{"formula": "Fe₂Sr₃GeO₉", "sg": "P3̄m1, #164", "xc": "r²SCAN+U", "permittivity at 633 nm (ε1)": 1.3, "permittivity at 633 nm (ε2)": 3.3}
{"formula": "AlPd₆Nb", "sg": "P4/mmm, #123", "xc": "r2SCAN", "permittivity at 633 nm (ε1)": 9.9, "permittivity at 633 nm (ε2)": 35}
{"formula": "TiNbMnCo", "sg": "P4mm", "xc": "r2SCAN", "permittivity at 633 nm (ε1)": 15, "permittivity at 633 nm (ε2)": 30}
{"formula": "ZnAuMg₂", "sg": "Cmcm, #63", "xc": "r2SCAN", "permittivity at 633 nm (ε1)": -27, "permittivity at 633 nm (ε2)": 26}
{"formula": "Pd7InSb2P2", "sg": "I4/mmm", "xc": "r2SCAN", "permittivity at 633 nm (ε1)": -14, "permittivity at 633 nm (ε2)": 23}
{"formula": "RuV₂Nb", "sg": "P4/mmm, #123", "xc": "r2SCAN", "permittivity at 633 nm (ε1)": -12, "permittivity at 633 nm (ε2)": 34}
{"formula": "Ga₃Ir₄Ti", "sg": "Pmma, #51", "xc": "r2SCAN", "permittivity at 633 nm (ε1)": 4.5, "permittivity at 633 nm (ε2)": 23}
{"formula": "Bi₂Pd₂Te", "sg": "Cmc2₁, #36", "xc": "r2SCAN", "permittivity at 633 nm (ε1)": -9.7, "permittivity at 633 nm (ε2)": 26}
{"formula": "MgY₃Ca₃Te₈", "sg": "R3̄m, #166", "xc": "r²SCAN+rVV10", "permittivity at 633 nm (ε1)": 7.2, "permittivity at 633 nm (ε2)": 0.50}
{"formula": "Cu₂Pd₃Sc₂", "sg": "C2/m, #12", "xc": "r2SCAN", "permittivity at 633 nm (ε1)": 1.8, "permittivity at 633 nm (ε2)": 16}
{"formula": "Zr4Ni2Ga5", "sg": "P2/m", "xc": "r2SCAN", "permittivity at 633 nm (ε1)": 5.4, "permittivity at 633 nm (ε2)": 23}
{"formula": "Au₂PtMg₃Sc₃", "sg": "P6̄2m, #189", "xc": "r2SCAN", "permittivity at 633 nm (ε1)": -7.7, "permittivity at 633 nm (ε2)": 13}
{"formula": "CuPdNbTi", "sg": "P4mm, #99", "xc": "r2SCAN", "permittivity at 633 nm (ε1)": -0.53, "permittivity at 633 nm (ε2)": 30}
{"formula": "La3Ir4Si4", "sg": "Immm", "xc": "r2SCAN", "permittivity at 633 nm (ε1)": 3.5, "permittivity at 633 nm (ε2)": 15}
{"formula": "Bi₂In₆Ca", "sg": "C2/m, #12", "xc": "r²SCAN+rVV10", "permittivity at 633 nm (ε1)": -19, "permittivity at 633 nm (ε2)": 27}
{"formula": "MgSrBa₂", "sg": "P4/mmm, #123", "xc": "r2SCAN", "permittivity at 633 nm (ε1)": -5.0, "permittivity at 633 nm (ε2)": 6.3}